Simulation summary

Crystal  Space group  Method  Remark  Result
Sc4Mg5In  C2/m  r2SCAN  -  net moment 0.3 μB per formula unit
Fe4PtNi3  C2/m, no. 12  v2-sregTM  another spin order may be lower  total spin moment 13.08 μB/formula unit
tetragonal spinel CdMn2O4  -  r²SCAN+U+rVV10  -  total magnetic moment 0.00 μB per formula unit
Sc3FePd12  P4/mmm, no. 123  r2SCAN  -  net moment 0.00 μB per formula unit
MoBr3  R-3c, no. 167  BLYP  not the ground state; doubtful: a missing or small moment may come from starting with too little spin, or none  total spin moment 0.00 μB per formula unit
SrZrP2  R-3m, no. 166  HSEsol  -  magnetic moment per formula unit 0.00 μB
Sc2Fe3Si3  Cmmm  r2SCAN  the magnetic order is undecided  magnetic moment 0.00 μB/formula unit
Cs2MnFeC6N6  Fm-3m, no. 225  PBEsol  -  total spin moment 1.00 μB/formula unit